Calculated properties

r2SCAN meta-GGA predicts that triclinic VTiO3 (space group No. 1) has a Curie point temperature of 209 K, a magnetic transition temperature from mean-field theory (MFT) of 656 K, a Curie-Weiss temperature θCW of -683 K and a magnon bandwidth W of 159 meV.
r²SCAN+U gives BaV8O16 (space group P-1) (remark: the magnetic order is undecided) a maximum on-site magnetic moment of 1.40 Bohr magnetons, a saturation magnetisation μ_0M_s of 0.40 T and a FM stabilisation energy against the most favourable competing order of 1 meV per magnetic atom.
DFT (PBEsol) predicts that In3Ge2Bi2 (space group C2/m) has a crystal density of 7.967 g/cm³, a mean nearest-neighbour distance of 2.771 Å, a lattice parameter a of 18.08 Å, a lattice constant b of 4.225 Å, a unit-cell parameter c of 4.963 Å and an angle between the a and c axes of the conventional cell of 93.67 deg.
r²SCAN-L gives tetragonal Cr8Ta3Zr (space group No. 115) a density of electronic states g(E) within roughly 0.4 eV on either side of the Fermi level of 0.909 states/eV per atom.
r²SCAN+rVV10 predicts that orthorhombic La4BaSe6 (space group No. 63) has a 5p orbital population per Ba atom (occupied states) of 6.0, a barycentre of the filled part of the Ba 5p band referenced to the Fermi energy of -14.11 eV, a 5d orbital population per La atom (occupied states) of 1.9, a 4f orbital population per La atom (occupied states) of 0.2, a barycentre of the filled part of the La 4f band referenced to the Fermi energy of -2.68 eV and a 4p orbital population per Se atom (occupied states) of 4.7.
r2SCAN meta-GGA predicts that Mg2RhIrO6 (space group R3) (at 300 K) has a lattice component of thermal conductivity (κl) of 11 W/mK, a kL (no isotope scattering) of 12 W/mK, a lattice thermal conductivity at a grain size of 100 nm of 6.5 W/mK, a phononic thermal diffusivity of 3.8 mm²/s, a volumetric specific heat at constant volume of 2.99 MJ/(m³ K) and a heat-capacity-weighted phonon–phonon linewidth in per cent of frequency of 1.3.
r²SCAN+rVV10 predicts that monoclinic Bi4In5Mg2 (space group No. 10) has an E_form of 0.0 eV per atom.
r²SCAN+rVV10 predicts that TiSiTe6 (space group C2/m) has a band gap pressure coefficient of -87.0 meV/GPa, a calculated hydrostatic deformation potential of the gap (dE_g/dlnV) of 1.97 eV, a calculated dE_g^dir/d ln V of 1.85 eV and a bulk modulus of 22.7 GPa.
r²SCAN+U predicts that Cs3Pu2Cl9 (space group R-3c) has an occupied Cl 3p band centre relative to the VBM of -2.66 eV.
r2SCAN meta-GGA predicts that orthorhombic CdPd4Si3 (space group No. 31) has a bulk modulus B0 of 137 GPa.
r2SCAN meta-GGA gives CrSi (space group P213) an orientation-averaged linear expansion coefficient α(300 K) of 9.4 10⁻⁶/K, a mean coefficient of linear thermal expansion from 300 to 1000 K of 10.3 10⁻⁶/K, a fully quasi-harmonic thermal expansion coefficient at 300 K of 9.8 10⁻⁶/K, an electronic thermal expansion coefficient αel of -0.2 10⁻⁶/K, an average Gruneisen parameter at 300 K of 1.47 and an isochoric temperature derivative of pressure at 300 K of 4.3 MPa/K. As measured, CrSi (P213) has a linear thermal expansion coefficient of 11.3 10⁻⁶/K (293 to 1043 K).
DFT (PBEsol) gives NaSc27Sb6N24 (space group P31m) a crystal density of 4.76 g/cm³, a decomposition energy ΔEd (compound minus competing phases) of 14 meV per atom and a density of states at the Fermi level of 0.12 per eV per atom.
r2SCAN meta-GGA predicts that tetragonal SnSc2YN (space group No. 123) has a 5p orbital population per Sn atom (occupied states) of 3.3, a barycentre of the filled part of the Sn 5p band referenced to the Fermi energy of -2.96 eV, a 2p orbital population per N atom (occupied states) of 4.2 and a barycentre of the filled part of the N 2p band referenced to the Fermi energy of -4.51 eV.
r²SCAN with HSE06 band edges gives substitutional cadmium on the copper site in tetragonal CuPN2 (space group No. 122) (chemical potential limit: equilibrium with host decomposition phases) (remark: further charges may be stable) an E_form at the VBM (q = +1) of 0.37 eV and an E_form at the VBM (q = -1) of 7.49 eV.
r2SCAN meta-GGA predicts that Zr2VGe2 (space group P4/mbm) has a 4d orbital population per Zr atom (occupied states) of 3.2, a barycentre of the filled part of the Zr 4d band referenced to the Fermi energy of -2.38 eV, a 3d orbital population per V atom (occupied states) of 3.8, a barycentre of the filled part of the V 3d band referenced to the Fermi energy of -1.55 eV, a 4s orbital population per Ge atom (occupied states) of 1.3 and a barycentre of the filled part of the Ge 4s band referenced to the Fermi energy of -9.45 eV.
r²SCAN+rVV10 predicts that orthorhombic AgTe2Se3 (space group No. 71) has a worst-axis ρ0λ of 19.4 ×10⁻¹⁶ Ω m².